Simulation summary

Ag2CdSiO4 [I-4] by HSE06 -> ε_inf 4.01, refractive index (RI) 2.00, double refraction 0.025, reflectance R (hν < Eg) 0.111, electronic dipole polarizability 12.7 Å³ per formula unit